DFT results

Task: estimate the r2SCAN result for Na4Mn3PaSe8 [R-3m, No. 166].
Answer: magnetization 0.44 T and spin polarisation at the Fermi level 100 %

Task: estimate the r2SCAN result for Dy2CuB8O16 [P21/c, No. 14] (600 K).
Answer: median vg of heat-carrying phonons along the direction of lowest κ 2.4 km s⁻¹ and median phonon scattering time for heat-carrying modes in the direction of poorest heat conduction 2.8 ps

Q: What does MACE-MPA-0+D3(BJ) (machine-learned potential) give for InSb3STe5 [Pm, No. 6]?
A: The GH is 15.48 GPa, the Young's modulus E in the Hill approximation is 39.71 GPa and the Poisson's ratio from the Hill-averaged bulk and shear moduli is 0.282.

Q: What does r2SCAN give for Sc5Ru2 [C2/c, No. 15]?
A: The wavelength at the reflectance minimum is 630 nm and the reflectance at the dip minimum is 51 %.

Task: estimate the r2SCAN result for Hf8Al [I4/mmm, No. 139].
Answer: unscreened intraband plasma energy 2.93 eV, lowest plasmon energy 16.76 eV, −Re(ε)/Im(ε) at a wavelength of 633 nm 0.36, solar absorptivity of the opaque material 38 %, luminous transmittance of a 10 nm thick film 26 % and hyperbolic spectral bandwidth Δ(ħω) 0.00 eV

Q: What does r2SCAN give for Rh3IrCu [P-1, No. 2]?
A: The N_4d(EF) of Rh in states/(eV·Rh atom) is 1.21, the N_5d(EF) of Ir in states/(eV·Ir atom) is 1.04 and the N_3d(EF) of Cu in states/(eV·Cu atom) is 0.39.

Q: What does r²SCAN+U give for Na4UMo4O16 [I41/a, No. 88]?
A: The E_hull is 0.0 meV per atom and the ρ_calc is 4.25 g/cm³.

Task: estimate the r2SCAN result for MgIn4SnS8 [R3m, No. 160].
Answer: free-carrier plasma frequency 1.53 eV, rms band velocity at the Fermi level 2.96 ×10⁵ m/s, product of resistivity and mean free path 85.2 ×10⁻¹⁶ Ω m², minimum unscreened plasma frequency 1.45 eV, maximum Drude plasma frequency 1.67 eV and ρ × λ (best axis) 74.0 ×10⁻¹⁶ Ω m²

Task: estimate the r²SCAN+U result for Sr5Ca3Mn6Fe2O24 [Pm, No. 6].
Answer: minimum manganese–oxygen bond distance d_min 1.88 Å, minimum iron–oxygen bond distance d_min 1.89 Å, minimum calcium–oxygen bond distance d_min 2.38 Å and minimum strontium–oxygen bond distance d_min 2.46 Å

Q: What does r²SCAN+rVV10 shifted to the HSE06 gap give for C30H28N6NiO4S2 [P-1]?
A: The index of refraction at 57° to the b-axis for a wavelength of 589 nm is 1.62, the n (λ = 589 nm, E at 42° to c) is 2.13 and the index of refraction at 33° to the b-axis for a wavelength of 589 nm is 2.30.

Q: What does r2SCAN give for Ca2PtSn [P21/m, No. 11]?
A: The interband part of Im ε(ω) at a photon energy of 3 eV is 8.9 and the interband part of Im ε(ω) at a photon energy of 5 eV is 6.0.

Task: estimate the r²SCAN with HSE06's shift result for amorphous Sb33Te52Se15 (remark: a learned potential made the glass).
Answer: refractive index at 1550 nm 4.775

Q: What does r2SCAN give for W4Fe5B6 [P4/mbm, No. 127]?
A: The mean atomic volume is 10.0 Å3/atom.

Q: What does AMSET without the carriers' screening of phonons (r²SCAN's bands fitted to HSE06's, with spin-orbit coupling) give for Na2MgGeO4 [Pc, No. 7]?
A: The Fröhlich scattering fraction for holes in the impurity-free crystal at 900 K is 79 %, the AMSET p-type PF_best/PF_worst at 900 K and the optimal doping for the best axis is 1.4, the maximum p-type power factor along the best axis at 900 K from AMSET is 0.6 μW/(cm K²), the p-type conductivity at p = 10¹⁹ cm⁻³ and 900 K (AMSET) is 0.00 S/cm and the AMSET-calculated mobility at 900 K for a hole concentration of 10¹⁹ cm⁻³ is 0.0 cm²/(V s).

Task: estimate the r2SCAN result for Ti4In2ON [P-3m1, No. 164].
Answer: enthalpy of formation -1.32 eV/atom

Q: What does r2SCAN give for Mg(NO3)2 [Pa-3]?
A: The slope of Eg versus pressure is 27.4 meV/GPa, the computed bandgap volume deformation potential αV is -1.17 eV, the computed slope of the minimum direct gap vs. ln(V/V0) is -1.19 eV and the bulk modulus (K) is 42.6 GPa.

As measured, Mg2Si (Fm-3m) has a band gap of 0.77 eV (antifluorite, 0 K).
Task: estimate the r²SCAN+D3(BJ) result for magnesium silicide [Fm-3m, No. 225].
Answer: computed band gap 0.43 eV

Task: estimate the r2SCAN result for ZnC4O4·2H2O [C2/c].
Answer: single-crystal elastic constant C44 12.6 GPa, single-crystal elastic constant C55 13.2 GPa, single-crystal elastic constant C66 15.6 GPa, single-crystal elastic constant C15 4.9 GPa, single-crystal elastic constant C25 0.6 GPa and single-crystal elastic constant C35 20.5 GPa

Task: estimate the PBEsol result for Cs3La3Te5S [Cm, No. 8].
Answer: mean atomic volume 40.1 Å3/atom

Task: estimate the DD-RSH-CAM result for K on the Ba site (K_Ba) in Ruddlesden-Popper barium orthostannate (remark: further charges may be stable).
Answer: (0/-1) level relative to the valence band maximum 1.83 eV and (0/-1) level's depth below the conduction band minimum 3.90 eV

Task: estimate the r²SCAN and HSE06 result for NaO3 [Imm2].
Answer: frequency of the most intense IR-active phonon 890 cm⁻¹, IR intensity of the most intense mode 570 km/mol, total IR intensity 844 km/mol and maximum polar-mode LO frequency ωLO 1101 cm⁻¹

Q: What does r2SCAN give for a (1 0 0) slab of Hf4Pt2In5 [P2/m, No. 10]?
A: The specific surface energy is 1.17 J m-2.

Q: What does r2SCAN give for a (0 0 1) slab of SrTm2S4 [Pnma, No. 62] (S-terminated, with S and Sr beneath, from the bulk band edges) (remark: 4f levels left out)?
A: The conduction band minimum below the vacuum level is 3.80 eV.

Task: estimate the r2SCAN result for AgTl2AsTe2 [I-4m2].
Answer: lowest ω_opt(Γ) (< 0 if imaginary) 23.63 cm⁻¹

Task: estimate the CHGNet 0.3.0 (machine-learned potential) result for χ-WCo3 (biaxial ε∥ = -3%, (10-10) plane) (remark: without LO-TO splitting).
Answer: maximum zone-center phonon frequency (no LO-TO splitting) 245 cm⁻¹

Q: What does r2SCAN give for CaZn10Al2 [Fmmm, No. 69]?
A: The density of states at the Fermi energy is 0.22 per eV per atom.

Task: estimate the r2SCAN result for Ca2Zn5Al [Cmcm].
Answer: electron occupation of the 3d subshell per zinc atom 10, occupied Zn 3d band center relative to the Fermi level -7.42 eV, electron occupation of the 3p subshell per aluminum atom 3.3 and occupied Al 3p band center relative to the Fermi level -1.85 eV

Q: What does LC-ωPBE+SOC give for Hg2Zn5STe6 [R3m, No. 160]?
A: The computed band gap is 4.37 eV.

Q: What does r2SCAN give for Co4Ni4AsP3 [I4mm, No. 107] (at p = 5 GPa)?
A: The lowest ω_opt(Γ) (< 0 if imaginary) is 53.75 cm⁻¹.

Q: What does PET-OMat-S (machine-learned potential) give for Mn3Sn2 [Pnma] (-0.75% biaxial strain in the (001) plane)?
A: The mean atomic volume is 17.1 Å3/atom.

Task: estimate the r²SCAN+rVV10 result for Zn2In2S5 [P63mc, No. 186].
Answer: energy cost of exfoliation per unit area (ΔE_exf) 53.1 meV/Å², E_exfol/atom 76 meV per atom, exfoliation energy from a more stable stacking 55.5 meV/Å², monolayer DOS at EF 0.14 per eV per atom and monolayer band overlap 0.27 eV

Task: estimate the r2SCAN result for barylite-2O BaBe2Si2O7.
Answer: rms vibrational amplitude of Si in the a direction at 298 K 0.061 Å, rms displacement u_rms of Si along [010] at T = 298 K 0.060 Å, rms displacement of Si along c at 298 K 0.062 Å, rms vibrational amplitude of O in the a direction at 298 K 0.081 Å, rms displacement u_rms of O along [010] at T = 298 K 0.078 Å and rms displacement of O along c at 298 K 0.080 Å